When Ti4VCN4 (Immm) is calculated with PET-OMAD-S (machine-learned potential), the conventional cell volume (Z = 2) is 184.4 Å³ and the volume per atom is 9.221 Å³. We ran r²SCAN on orthorhombic Ta2WMoP4 (Pmm2) and found that its unit-cell volume is 120.8 Å³ and its number of formula units Z is 1. When Ru3Cu (P-6m2) is calculated with r²SCAN, the cell volume is 52.87 Å³ and the number of formula units Z is 1. We ran r²SCAN on tetragonal Pt5AlP (P4/mmm) and found that its unit-cell volume (Z = 1) is 104.6 Å³.